First-principles data

crystal; symmetry; theory; result
InTiO; P321; r2SCAN meta-GGA; "volume of the conventional unit cell 291.6 Å³; number of formula units Z 6"
HfTaRe; Imma; r2SCAN meta-GGA; "volume of the conventional unit cell 221.0 Å³; number of formula units Z 4; volume per atom 18.42 Å³"
RaZn2Si2; I4/mmm; DFT (PBE); "volume of the conventional unit cell 216.9 Å³; number of formula units Z 2; volume per atom 21.69 Å³"
PaNpN2Se; I4mm; r2SCAN meta-GGA; volume of the conventional unit cell (10 atoms) 186.6 Å³
MgSO4; I41/amd; DFT (PBE); "volume of the conventional unit cell 258.0 Å³; number of atoms in the cell 24"
face-centered cubic platinum; -; DFT (PBEsol); "volume of the conventional unit cell (4 atoms) 60.04 Å³; volume per atom 15.01 Å³"
Na2Li2SrP2; R-3m; DFT (PBEsol); "volume of the conventional unit cell (hexagonal axes) 429.4 Å³; number of atoms in the cell 21"
Y2In2Se; R-3m; r2SCAN meta-GGA; "volume of the conventional unit cell (hexagonal axes) 419.8 Å³; number of formula units Z 3; volume per atom 27.99 Å³"
Cu2NiAg; F-43m; DFT (PBE); "volume of the conventional unit cell 210.8 Å³; number of atoms in the cell 16"
Sr3MnFe2O8; P4/mmm; r2SCAN meta-GGA; "volume of the conventional unit cell (Z = 1) 170.8 Å³; volume per atom 12.20 Å³"
Sb3AsTe3; Pm; rev-vdW-DF2; "volume of the conventional unit cell (Z = 2) 429.0 Å³; volume per atom 30.65 Å³"
ScRbO2; P63/mmc; r2SCAN+D3(BJ)-ATM; "volume of the conventional unit cell 130.6 Å³; number of atoms in the cell 8"
LiCr(CN2)2; C2/c; r2SCAN+rVV10; "volume of the conventional unit cell 320.3 Å³; number of formula units Z 4"
zinc-blende indium(III) antimonide; F-43m; DFT (PBEsol); volume of the conventional unit cell (Z = 4) 277.6 Å³
β-magnesium silicide; -; r2SCAN meta-GGA; volume of the conventional unit cell (12 atoms) 254.6 Å³
SrNi2Ge2; I4/mmm; r2SCAN meta-GGA; volume of the conventional unit cell (10 atoms) 178.4 Å³
Mg3RhAu2; P4/mmm; r2SCAN meta-GGA; volume of the conventional unit cell (Z = 1) 99.06 Å³
LaTa2Ir2; Fmmm; HISS; "volume of the conventional unit cell 419.6 Å³; number of formula units Z 4"
CoAgSn2; P-3m1; PET-OMat-S (machine-learned potential); "volume of the conventional unit cell (4 atoms) 81.26 Å³; volume per atom 20.32 Å³"
CaTi3Bi4; Fmmm; r2SCAN meta-GGA; volume of the conventional unit cell (64 atoms) 1561 Å³
magnesium thioaluminate (MgAl2S4); Pnma; r2SCAN+rVV10; volume of the conventional unit cell (28 atoms) 532.8 Å³
AgCuMnSiTe4; I-4; r2SCAN meta-GGA; "volume of the conventional unit cell 462.2 Å³; number of formula units Z 2; volume per atom 28.89 Å³"
BaBi2O4; C2/m; DFT-LDA; "volume of the conventional unit cell (Z = 4) 498.0 Å³; volume per atom 17.79 Å³"
UAu4Al; F-43m; rMS-RPBEl; "volume of the conventional unit cell (Z = 4) 466.8 Å³; volume per atom 19.45 Å³"